Computed values

Compound & Space group & Functional & Remark & Result \\
\hline
RbNa$_2$BP$_2$ & I4/mmm, #139 & r2SCAN+rVV10 & - & total spin moment 0.00 μB/formula unit \\
CoNi2Ga & P4/mmm & r2SCAN+SOC & - & magnetic moment 2.15 μB per formula unit \\
ScNbO$_4$ & C2/m, #12 & DFT (r2SCAN) & - & magnetic moment 0.00 μB/formula unit \\
Ga$_2$SbP & I$\bar{4}$2d, #122 & HSE06+D3 & - & magnetic moment 0.00 μB per formula unit \\
CdSbO$_2$F & P2$_1$/c, #14 & HSEsol & - & total magnetic moment per formula unit 0.00 μB \\
Sr$_3$Sc$_3$Sb$_4$ & P2$_1$/m, #11 & DFT (r2SCAN) & the magnetic order is undecided & total spin moment per formula unit 0.96 μB \\
Ru$_2$CoNi & Pmmm, #47 & DFT-PBEsol & doubtful; another spin order may be lower & magnetic moment per formula unit 1.13 μB \\
Zn$_8$CrTi$_7$N$_{16}$ & P1, #1 & DFT (r2SCAN) & the magnetic order is undecided & net magnetic moment 2.00 μB per formula unit \\
FeGeO$_3$ & Cc, #9 & r2SCAN+U & - & total spin moment 0.00 μB/formula unit \\
Ca3Al2O6 & R3 & hybrid DFT (HSE06) & - & net magnetic moment 0.00 μB per formula unit \\
CuMnO$_2$ & C2/m, #12 & hybrid DFT (HSE06) & in its own antiferromagnetic order & total magnetic moment per formula unit 0.00 μB \\
VNiP & Pnma, #62 & DFT (r2SCAN) & - & total spin moment per formula unit 0.00 μB \\